Computed values

We ran r2SCAN meta-GGA on orthorhombic Ta3W6NbNi2 [Immm] (on the lattice of Ta3W6NbMo2) and found that its lowest zone-center optical phonon frequency (negative if imaginary) is 102.6 cm-1.
When rhombohedral Cd5S2SeTe2 [R3m] is calculated with PET-OMat-S (machine-learned potential), the lowest zone-center optical phonon frequency (negative if imaginary) is 23.46 cm-1.
When tetragonal ScZrCoZn [P4mm] is calculated with r2SCAN meta-GGA, the lowest zone-center optical phonon frequency (negative if imaginary) is 137.8 cm-1.
We ran MACE-MPA-0 (machine-learned potential) on Ga3B4P7 [I-4m2] and found that its lowest zone-center optical phonon frequency (negative if imaginary) is 71.49 cm-1.
When hexagonal LiVTe2 [P63/mmc] (+2% biaxial strain in the (0001) plane) is calculated with PET-OMAD-S (machine-learned potential), the lowest zone-center optical phonon frequency (negative if imaginary) is 44.89 cm-1.
We ran PBEsol+SOC on BaSrAg2P2 [P-3m1] (-3.6% biaxial strain in the (0001) plane) and found that its lowest zone-center optical phonon frequency (negative if imaginary) is 78.73 cm-1.
When PtRh5 [P-62m] is calculated with DFT (PBEsol), the lowest zone-center optical phonon frequency (negative if imaginary) is 131.7 cm-1, the ab-plane electron-phonon resistivity at 300 K is 13.49 μΩ-cm, the e-ph resistivity at 300 K (I ∥ c) is 8.725 μΩ-cm, the electron-phonon interaction constant lambda is 0.534 and the electron MFP at 300 K is 4.176 nm.
We ran HSE06 hybrid DFT on TiCuZnAl [Pmmm] (remark: doubtful: it relaxed to a cell whose proportions differ from the given one's by over 8%) and found that its lowest zone-center optical phonon frequency (negative if imaginary) is 118.5 cm-1.